Simulation summary

1. Co3Si (Pm-3m, cubic), (111) in-plane biaxial strain of +0.75%: MGGAC calculated energy band gap 0.0 eV; vs experiment: unstrained Co3Si (phase not stated): band gap = 0 eV (metallic, no gap)
2. CdNaO4P (I-4, tetragonal), (100) in-plane biaxial strain of +1.5%: DD-RSH-CAM calculated energy band gap 7.8 eV
3. Cu2LaLuO2S2 (P4mm, tetragonal): DFT-HSE06 calculated energy band gap 2.4 eV
4. AgPdPtZn (P4mm, tetragonal): DFT-r2SCAN calculated energy band gap 0.0 eV
5. Ni3Pd2Pt (P-1, triclinic): DFT-HSE06 calculated energy band gap 0.0 eV
6. AgCdZr2 (P4mm, tetragonal): DFT-r2SCAN calculated energy band gap 0.0 eV
7. O7Pu2Ra2 (Imma, orthorhombic): r2SCAN+U calculated energy band gap 1.2 eV
8. C9H6N2O (P-1, triclinic): DFT-HSE06 calculated energy band gap 4.3 eV